Simulation summary

Crystal & Symmetry & Case & Method & Result \\
\hline
In$_{2}$GaAl$_{3}$N$_{6}$ & P31m & - & SevenNet-l3i5 (machine-learned potential) & lowest optical phonon at the zone centre (negative if imaginary) 128.1 cm⁻¹ \\
LiFeF$_{6}$ & R-3 & +5.4% shear deformation between [0001] and [11-20] & r²SCAN & lowest optical phonon at the zone centre (negative if imaginary) 106.9 cm⁻¹ \\
Y2Fe4Si3Ge & Amm2 & - & PET-OMat-S (machine-learned potential) & lowest optical phonon at the zone centre (negative if imaginary) 105.7 cm⁻¹ \\
magnesium orthovanadate & Cmce & uniaxial strain ε = +2.4% along [001] & PBEsol & lowest optical phonon at the zone centre (negative if imaginary) 134.3 cm⁻¹; mean electronic relative permittivity 3.791; long-wavelength refractive index (mean over directions) 1.947 \\
dicalcium germanide & Fm-3m & - & PET-OMat-S (machine-learned potential) & lowest optical phonon at the zone centre (negative if imaginary) 152.1 cm⁻¹; mean lattice thermal conductivity at 300 K 4.654 W/(m K); mean lattice thermal conductivity at 300 K with a single isotope of each element 4.780 W/(m K) \\
TiSiC$_{2}$ & P-4m2 & - & LDA & lowest optical phonon at the zone centre (negative if imaginary) 259.3 cm⁻¹ \\
Pt$_{5}$SnP & P4/mmm & - & r²SCAN & lowest optical phonon at the zone centre (negative if imaginary) 49.61 cm⁻¹ \\
K2InI5 & C2 & - & r2SCAN+D4 & lowest optical phonon at the zone centre (negative if imaginary) 17.32 cm⁻¹; mean electronic relative permittivity 3.202; long-wavelength refractive index (mean over directions) 1.789 \\